DFT results

Mg₄HfPd₁₅ in P4/mmm, tetragonal by r2SCAN → density ρ 10.13 g/cm³, decomposition energy ΔEd (compound minus competing phases) 9 meV per atom, cohesive energy per atom 4.29 eV/atom, density of states at the Fermi level 0.79 per eV per atom
Sc₄Ag₂MgCu in C2/m, monoclinic, (2,2) superlattice by r2SCAN → density ρ 5.042 g/cm³, average nearest-neighbor distance ⟨dNN⟩ 2.847 Å, unit-cell parameter a 9.745 Å, cell parameter along the b axis 6.777 Å, cell parameter along the c axis 9.646 Å, lattice angle β of the conventional cell 91.38 deg
K₃Ir₂H₉ in P6₃/mmc, hexagonal by r2SCAN → density ρ 4.19 g/cm³, decomposition energy ΔEd (compound minus competing phases) -1 meV per atom, cohesive energy per atom 3.10 eV/atom
Ba₂SrTeO₆ in C2/m, monoclinic by r2SCAN → density ρ 6.12 g/cm³
glassy ZnGaInSnOx (Zn:Ga:In:Sn = 28:27:23:22) by r2SCAN+rVV10 (remark: a learned potential made the glass) → density ρ 6.046 g/cm³, tensile modulus 112.992 GPa, mean cation coordination number 4.992, average bond distance 2.024 Å, formation energy relative to the pure elements -1.782 eV/atom
TiSBr in Pmmn, orthorhombic by rev-vdW-DF2 → density ρ 4.15 g/cm³, decomposition energy ΔEd (compound minus competing phases) 6 meV per atom, density of states at the Fermi level 0.50 per eV per atom
Ni₆Ir in C2/c, monoclinic by r2SCAN → density ρ 11.56 g/cm³, decomposition energy ΔEd (compound minus competing phases) 0 meV per atom, cohesive energy per atom 5.01 eV/atom, density of states at the Fermi level 0.99 per eV per atom
KBi₂CuS₄ in Cmc2₁, orthorhombic by r2SCAN+rVV10 → density ρ 5.57 g/cm³, decomposition energy ΔEd (compound minus competing phases) 2 meV per atom, cohesive energy per atom 3.47 eV/atom
MgNiB₄ in Cmmm, orthorhombic by r2SCAN → density ρ 4.06 g/cm³, cohesive energy per atom 5.35 eV/atom, density of states at the Fermi level 0.298 per eV per atom
YCo₂GeC in Cmcm, orthorhombic by r2SCAN → density ρ 7.17 g/cm³, decomposition energy ΔEd (compound minus competing phases) -9 meV per atom, cohesive energy per atom 5.46 eV/atom, density of states at the Fermi level 0.32 per eV per atom